Computed values

PBEsol+DMFT gives a (110)-oriented Fe2GeSi surface (P4/mmm, tetragonal) (3.9 Å slab) an electronic heat capacity coefficient γ of 58.60 mJ/(mol K²). PBEsol+DMFT gives a (110)-oriented Zr2Ni2GeSb surface (I-42d, tetragonal) (4.2 Å slab) an electronic heat capacity coefficient γ of 31.008 mJ/(mol K²). PBEsol+DMFT gives ScNi (Pm-3m) an electronic heat capacity coefficient γ of 2.942 mJ/(mol K²). PBEsol+DMFT predicts that Ti3InN (Pm-3m) has an electronic heat capacity coefficient γ of 14.645 mJ/(mol K²). PBEsol+DMFT gives ZrVS3Se (Pm) (-1.5% uniaxial strain along [010]) an electronic heat capacity coefficient γ of 22.224 mJ/(mol K²). PBEsol+DMFT gives Ti3Se4 (P6_3/m, hexagonal) an electronic heat capacity coefficient γ of 6.867 mJ/(mol K²). PBEsol+DMFT gives NbNi3 (P6_3/mmc, hexagonal) an electronic heat capacity coefficient γ of 6.484 mJ/(mol K²). PBEsol+DMFT gives the (10-10) surface of HfRhGe (P-62m) (5.7 Å film) an electronic heat capacity coefficient γ of 5.628 mJ/(mol K²). PBEsol+DMFT predicts that Rh6CoCuGa8 (I4/mmm, tetragonal) has an electronic heat capacity coefficient γ of 28.24 mJ/(mol K²). PBEsol+DMFT predicts that MnIr2Sn4 (R-3m) (on the lattice of MnIr2Al4) has an electronic heat capacity coefficient γ of 5.082 mJ/(mol K²). PBEsol+DMFT gives PtPd3Co4 (I4/mmm, tetragonal) an electronic heat capacity coefficient γ of 388.80 mJ/(mol K²). PBEsol+DMFT predicts that Hf2MnCdC (P4/mmm, tetragonal) has an electronic heat capacity coefficient γ of 8.540 mJ/(mol K²). PBEsol+DMFT gives MoOI2Cl2 (P1) an electronic heat capacity coefficient γ of 0.840 mJ/(mol K²). PBEsol+DMFT gives CaCoNiSi2 (I-4m2) (on the lattice of CaCoNiGe2) an electronic heat capacity coefficient γ of 13.220 mJ/(mol K²). PBEsol+DMFT predicts that a (001)-oriented PtNi2 surface (Cmcm, orthorhombic) (9.2 Å slab) has an electronic heat capacity coefficient γ of 43.26 mJ/(mol K²). PBEsol+DMFT gives TaV2Ge2 (P4/mbm, tetragonal) an electronic heat capacity coefficient γ of 14.595 mJ/(mol K²). PBEsol+DMFT gives Ti4AlSiC2 (P-6m2) an electronic heat capacity coefficient γ of 7.744 mJ/(mol K²). PBEsol+DMFT gives TiW6Al (P4/mmm, tetragonal) an electronic heat capacity coefficient γ of 14.256 mJ/(mol K²). PBEsol+DMFT predicts that Ta2ZrV2N5 (P3m1, trigonal) (same cell size and shape as Ta2NbV2N5) has an electronic heat capacity coefficient γ of 5.86 mJ/(mol K²). PBEsol+DMFT gives WNiIrRh (I-4m2, tetragonal) an electronic heat capacity coefficient γ of 9.812 mJ/(mol K²). PBEsol+DMFT gives MoTe2 (P2_1/m, monoclinic) (under 2 GPa pressure) an electronic heat capacity coefficient γ of 3.228 mJ/(mol K²). PBEsol+DMFT predicts that MgCoPtSi2 (C2/m) (1 + 1 superlattice) has an electronic heat capacity coefficient γ of 6.945 mJ/(mol K²). PBEsol+DMFT predicts that a (0001)-oriented Ir4Co surface (R-3m, rhombohedral) (10.8 Å slab) has an electronic heat capacity coefficient γ of 23.270 mJ/(mol K²). PBEsol+DMFT gives CoNi8 (I4/mmm, tetragonal) an electronic heat capacity coefficient γ of 222.03 mJ/(mol K²).